{"formula": "IrFe3Sc2", "sg": "#194", "xc": "r2SCAN", "unit cell volume (Z = 2) [Å³]": 182.3, "volume per atom [Å³]": 15.19}
{"formula": "Pt2NiMo3", "sg": "#51", "xc": "r2SCAN", "unit cell volume (12 atoms) [Å³]": 173.6}